Y3AuZn2 (P4/mmm, No. 123) was studied in PET-MAD-S 1.6 (machine-learned potential), where its unit cell volume (Z = 1) equals 136.8 Å³. Within SCAN, PdNiGe (P4/nmm) is found to have a conventional cell volume (Z = 2) of 79.98 Å³. Within r2SCAN+rVV10, 1T-titanium(IV) telluride is found to have a volume of the unit cell (3 atoms) of 81.96 Å³. LiBe6H13 (P21) was studied in r²SCAN, where its cell volume (Z = 2) equals 319.2 Å³ and its volume per atom equals 7.980 Å³. cubic spinel zinc gallium oxide was studied in HSE06+D3, where its volume of the conventional unit cell (Z = 8) equals 567.8 Å³. HfTi2Fe3Al6 (Imm2, No. 44) was studied in r²SCAN, where its unit cell volume (24 atoms) equals 330.1 Å³. Within r²SCAN, BaLu2S4 (Pnma, No. 62) is found to have a cell volume of 689.1 Å³, a number of atoms in the cell of 28 and a volume per atom of 24.61 Å³. Within optB86b-vdW, B2 zirconium cobalt is found to have a unit cell volume (Z = 1) of 31.70 Å³. Within GGA-PBEsol, ordered AlAs0.5Sb0.5 (P-4m2, No. 115) is found to have a unit cell volume (4 atoms) of 103.6 Å³. Within r²SCAN, YZrP2 (R-3m, No. 166) is found to have a cell volume (hexagonal axes) of 245.2 Å³ and a number of atoms in the cell of 12. BaSi4O9 (Ama2, No. 40) was studied in r²SCAN, where its unit cell volume equals 830.5 Å³ and its number of formula units Z equals 4. Mg2HfTiN4 (R-3m, No. 166) was studied in HSE, where its cell volume V (hexagonal axes) equals 251.0 Å³ and its number of formula units Z equals 3. Within HSE, Co3PtMn4 (Im-3m, No. 229) (remark: doubtful) is found to have a unit cell volume of 230.3 Å³ and a number of formula units Z of 2. Within r2SCAN+U+rVV10, Ti2Sn2F15 (P1, No. 1) is found to have a cell volume (Z = 2) of 590.5 Å³. Within r²SCAN, MoNiP (P-62m) is found to have a unit cell volume of 109.2 Å³ and a number of formula units Z of 3. Within GGA-PBE, ordered Hf0.5Zr0.5Se2 (Pc, No. 7) is found to have a unit cell volume of 279.7 Å³ and a number of atoms in the cell of 12. LiSc2Au (F-43m, No. 216) was studied in r²SCAN, where its unit cell volume (Z = 4) equals 287.8 Å³. Within r2SCAN+rVV10, FrRbCu2Te2 (Cm, No. 8) is found to have a volume of the conventional unit cell (Z = 2) of 404.4 Å³. Within SCAN+rVV10, Al3Ga2P3Se3 (Pmm2, No. 25) is found to have a conventional cell volume of 244.2 Å³, a number of formula units Z of 1 and a volume per atom of 22.20 Å³. Within HSE, Ir3WO8 (Immm, No. 71) is found to have a cell volume of 259.2 Å³ and a number of atoms in the cell of 24. Within r2SCAN+rVV10, Zr2PTe2 (P-3m1) is found to have a unit cell volume of 127.8 Å³ and a number of atoms in the cell of 5. Within r2SCAN+rVV10, chalcopyrite-type CuPN2 is found to have a unit-cell volume of 152.0 Å³ and a number of formula units Z of 4. FrMnF3 (P63/mmc) was studied in r²SCAN, where its cell volume V equals 198.8 Å³, its number of atoms in the cell equals 10 and its volume per atom equals 19.88 Å³. NaLi2SeCl (I4mm, No. 107) was studied in vdW-DF2, where its cell volume equals 231.2 Å³ and its number of formula units Z equals 2. InGaZnO4 (R3m) was studied in GGA-PBE, where its cell volume V (hexagonal axes) equals 255.8 Å³ and its number of atoms in the cell equals 21. Lu3GaSe2 (I4/mmm) was studied in r²SCAN, where its unit cell volume (Z = 2) equals 278.2 Å³. Within GGA-PBE, MgO (magnesia) is found to have a volume of the conventional unit cell (Z = 4) of 78.64 Å³. Ba3Zn2Ge2 (Immm, No. 71) was studied in r²SCAN, where its volume of the unit cell equals 433.9 Å³ and its number of atoms in the cell equals 14. Within r2SCAN+rVV10, Ra3As2S8 (P21/c) is found to have a conventional cell volume (Z = 4) of 1462 Å³ and a volume per atom of 28.11 Å³. CuPt4 (I4/m, No. 87) was studied in EAM (force field), where its conventional cell volume (10 atoms) equals 141.5 Å³. NiCo2Ge2 (P3m1, No. 156) was studied in r²SCAN, where its unit-cell volume (Z = 1) equals 62.81 Å³. Within r²SCAN, InAl7 (P4/mmm) is found to have a conventional cell volume of 137.3 Å³ and a number of formula units Z of 1.